Calculated properties

β-Sr₂SiO₄ | DFT-r2SCAN | cell volume per atom 14.0 Å3/atom
CoNi₅Al₂ intermetallic (I4/mmm) | DFT-HSE06 | calculated band gap 0.00 eV
C₃H₁₂AlN (R3m), at 1 GPa | HSE06+BSE | Eb (lowest direct exciton) 1.859 eV | EX (lowest bright state) 4.983 eV | refractive index at λ = 589 nm from the Bethe–Salpeter equation 1.708
AgCu2PS4 (Pmn21) | DFT-HSE06 | calculated band gap 2.43 eV
La6SiP2Se3 (C2/m) | r2SCAN+rVV10 (remark: metallic, and in good metals electrons carry most of the heat) | B/G 1.73 | vl 4.78 km s⁻¹ | transverse acoustic velocity 2.73 km s⁻¹ | mean sound speed 3.03 km s⁻¹ | characteristic Debye temperature Θ 296 K | minimum phonon thermal conductivity 0.61 W/mK
magnesium gold indium sulfide Mg₂AuInS₄ (I4̄2m) | DFT-r2SCAN | energy spacing of the two uppermost valence bands 0.00 eV
NiPtCu (P4/nmm) | DFT-r2SCAN | volume-specific absorption cross-section σ_abs/V of a small sphere in H₂O (400–700 nm) 17 μm²/μm³ | volume-specific absorption cross-section σ_abs/V of a small sphere in H₂O (700–1350 nm) 3.2 μm²/μm³
inverse spinel Mg₂SnO₄ (Imma), vanadium-for-tin substitution, in the growth that favours it most | r2SCAN with HSE06 band edges | formation energy E_f of the defect with charge +1 for a Fermi level at the top of the valence band -1.70 eV | formation energy E_f of the defect with charge -1 for a Fermi level at the top of the valence band 4.20 eV
Al4 As4 Ga1 Sb1 (I4̄m2) | PET-OMat-S (machine-learned potential) | compression modulus 61 GPa
Ba2 Ca2 P2 Se1 (I4/mmm) | HSE06+SOC | intrinsic a-axis thermopower at 600 K -642 μV/K | intrinsic a-axis thermopower at 900 K -434 μV/K | Seebeck tensor component Scc at 600 K without doping 756 μV/K | Seebeck tensor component Scc at 900 K without doping 550 μV/K
indium gallium antimonide InGa₄Sb₅ (R3m) | r2SCAN+rVV10 | average net Bader charge per In atom 0.50 e | average net Bader charge per Ga atom 0.38 e | average net Bader charge per Sb atom -0.40 e
amorphous Fe₈₃P₁₀C₇ | DFT-r2SCAN (remark: a learned potential made the glass; some cells are partly ordered) | mass density (ρ) 7.26 g cm⁻³
S4 Se1 Te1 Ti3 (P3m1) | rev-vdW-DF2 | cell volume per atom 20.4 Å3/atom
Cl1 Mn1 S2 Sb1 (Pnma) | r2SCAN+rVV10 | magnitude of the Mn spin magnetic moment with spin-orbit coupling 4.31 Bohr magnetons
orthorhombic VPO₄ (Cmcm), temperature: 600 | DFT-HSE06 (remark: without scattering by spins) | highest principal lattice thermal conductivity at 600 K from the Peierls–Boltzmann equation with the HSE06 hybrid functional 11.61 W/mK | average isotopically pure lattice thermal conductivity at 600 K (BTE, HSE06) 9.79 W/mK | aa component of the lattice thermal conductivity tensor at 600 K (phonon Boltzmann equation, DFT-HSE06) 11.61 W/mK | lattice thermal conductivity along the b axis at 600 K from the Boltzmann transport equation with HSE06 8.96 W/mK | HSE06 lattice thermal conductivity κ_lat in the c direction at 600 K from the phonon Boltzmann equation 8.78 W/mK
LaAu₆ intermetallic (C2/c) | SevenNet-0 (machine-learned potential) (remark: without LO-TO splitting) | highest-frequency Γ mode without LO–TO splitting 149 cm⁻¹